Simulation summary

## wurtzite gallium arsenide
PET-OMat-S+D3(BJ) (machine-learned potential) results
conventional cell volume (4 atoms): 91.82 Å³

## CaBe2P2 [P-3m1]
r2SCAN+rVV10 results
conventional cell volume: 79.55 Å³
number of atoms in the cell: 5

## Ge2Te3 [R-3m]
vdW-DF3-opt1 results
conventional cell volume (hexagonal axes): 403.4 Å³
number of formula units Z: 3

## Zn2P2Se6 (zinc phosphorus triselenide) [R-3]
HSEsol results
conventional cell volume (hexagonal axes, 30 atoms): 692.7 Å³

## Li3LaSb2 [P-3m1]
r²SCAN results
conventional cell volume (Z = 1): 139.4 Å³

## HfAuSiAs [P4/nmm]
MACE-MPA-0 (machine-learned potential) results
conventional cell volume (8 atoms): 141.9 Å³

## BaMgO2 [P3_121]
PBEsol results
conventional cell volume (12 atoms): 200.5 Å³

## Sr2CuO2Br [R-3m]
PBEsol results
conventional cell volume (hexagonal axes, Z = 3): 393.1 Å³

## C16H12BClN2 [P2_1]
r2SCAN+rVV10 results
conventional cell volume (64 atoms): 617.0 Å³

## ScNi4Co [F-43m]
SevenNet-l3i5 (machine-learned potential) results
conventional cell volume (Z = 4): 299.6 Å³

## Sn4Ge3Pb3 [R3m]
PET-OMAD-S (machine-learned potential) results
conventional cell volume (hexagonal axes, 30 atoms): 986.5 Å³
volume per atom: 32.88 Å³

## Ti2MnRh2AuGa2 [P-4m2]
PBEsol results
conventional cell volume (8 atoms): 111.7 Å³